First-principles data

With DFT (r2SCAN), we obtain for YAg3In2 (C2/m) a Bader volume averaged over Y sites of 17.6 Å³, a Bader volume averaged over Ag sites of 21.5 Å³ and a Bader volume averaged over In sites of 23.1 Å³. Calculations on YCo2CP (Cmcm) with hybrid DFT (HSE06) yield a theoretical Eg of 0.00 eV. With r²SCAN shifted to the HSE06 gap, we obtain for Na3DyY2S6 (No. 12) a long-wavelength refractive index of 2.20, an electronic contribution to the dielectric constant of 4.86, an index of refraction at 589 nm of 2.31, an optical anisotropy Δn in the long-wavelength limit of 0.107, a Δn at 589 nm of 0.132 and a constringence of 16. With PET-OMat-S (machine-learned potential), we obtain for ordered Co3PdSi0.5Ge1.5 (No. 156) a lowest zone-center optical phonon frequency (negative if imaginary) of 59.63 cm-1. With DFT (r2SCAN), we obtain for ScTiGe (P4/nmm) a 4p-projected electron count per Ge site in the occupied bands of 3.5 and a normalized first moment of the occupied Ge 4p projected density of states about EF of -2.64 eV. With DFT (r2SCAN), we obtain for BaU2O7 (No. 141) an electronic contribution to the dielectric constant of 4.29, an ε_ion of 13.3, a real part of the refractive index of 2.07, an optical birefringence of 0.295, a below-gap reflectance of 0.122 and an αel of 19.2 Å³ per formula unit. Calculations on As2Te2Se (P21/c) (temperature: 600, bands: hse06, carriers: electrons, doping: 19) with phonons at Γ and the response to a field (r²SCAN+rVV10) yield a static dielectric constant used in AMSET of 16.1 and a ħω_po of 14 meV. Calculations on Cr8FeSi3 (No. 131) with DFT (r2SCAN) yield a maximum atomic magnetic moment μ_max of 2.09 Bohr magnetons, a saturation magnetisation μ_0M_s of 0.16 T, a magnitude of the spin polarization at the Fermi level of 7 % and a min(E_non-FM) − EFM of 9 meV per magnetic atom.